LDA predicts that ZrTiTe4 (space group P2/m) (-1% uniaxial strain along [001]) has an energy relative to the unstrained cell of 0.675 meV/atom and a uniaxial stress, positive in tension of -0.828 GPa.
r2SCAN predicts that ZrNbGeC (space group P-3m1) has a plasma frequency of 4.14 eV, a rms Fermi velocity of 5.33 ×10⁵ m/s, a resistivity times mean free path of 16.1 ×10⁻¹⁶ Ω m², a lowest plasma frequency of 3.26 eV, a highest plasma frequency of 4.52 eV and a resistivity times mean free path along best axis of 13.4 ×10⁻¹⁶ Ω m².
r2SCAN+SOC gives holes in Al4GeO8 (space group C2/m) (remark: The holes are so heavy that they may hop rather than move in bands, which the calculation assumes) a highest power factor over relaxation time (300 K) of 8.5 ×10¹⁰ W/(m K² s), a highest power factor over relaxation time (600 K) of 13 ×10¹⁰ W/(m K² s) and a highest power factor over relaxation time (900 K) of 16 ×10¹⁰ W/(m K² s).
r2SCAN predicts that Nb2RhSi2 (space group P4/mbm) has a field gradient Vzz (Si) of 1.85 ×10²¹ V/m² and a field gradient's asymmetry (Si) of 0.63.
HSE06 predicts that the (10-11) surface of CaMn2As2 (space group P-3m1) (ending in Mn over As, from the bulk band edges) has a surface ionization energy of 3.63 eV.
PET-MAD-S 1.6 (machine-learned potential) predicts that K2ThAu2Te4 (space group C2/m) has a lowest optical phonon at the zone centre (negative if imaginary) of 21.63 cm⁻¹.
r2SCAN+rVV10 with HSE06 band edges predicts that Fm-3m Li2S(110) on I4mm BaSrTi2O6(100) [perovskite (110)] has a valence offset (film less substrate) of 1.93 eV and a conduction offset (film less substrate) of 2.95 eV.
LDA predicts that PtZn2Ge (space group P63/mmc) ((0001) biaxial strain, ε = +3%) has a density of states within about 0.2 eV of the Fermi level of 0.196 states/eV per atom.
HSE06+D3 predicts that a sheet of CuAsF5 (space group C2/c) (2 layers thick) (remark: not the ground state) has a largest spin moment on one atom of 0.829 μB.
r2SCAN gives CrMnCo2 (space group I4/mmm) an interband ε2 (0.5 eV) of 32, an interband ε2 (0.75 eV) of 34, an interband ε2 (1 eV) of 47, an interband ε2 (1.25 eV) of 36, an interband ε2 (1.5 eV) of 29 and an interband ε2 (2 eV) of 34.
r2SCAN predicts that MnFeAs2 (space group C2/m) has a volume of 16.2 Å³/atom.
r2SCAN+rVV10 predicts that C12H32Cl2CuN4O8 (space group P-1) has an elastic constant (C45) of -0.2 GPa, an elastic constant (C46) of 0.1 GPa and an elastic constant (C56) of -0.1 GPa.
r2SCAN predicts that Pd4In3Ga (space group P4/mmm) has an absorption of a small sphere in water (400 to 700 nm) of 28 μm²/μm³ and an absorption of a small sphere in water (700 to 1350 nm) of 4.2 μm²/μm³.
r2SCAN predicts that Pd2Pt2Cu5 (space group P-1) has a bulk modulus of 189 GPa.
r2SCAN+U gives Na2UCl6 (space group P42/mnm) a site moments (U) of 1.89 μB.
HSE12s gives Fe substituting for Cu in LaScCu4 (space group Cmmm) (site fraction 1/16) a density of states within about 0.4 eV of the Fermi level of 0.577 states/eV per atom, a spin polarisation near the Fermi level of -2.77 %, a net spin moment of the cell of 2.661 μB and a largest spin moment on one atom of 3.187 μB.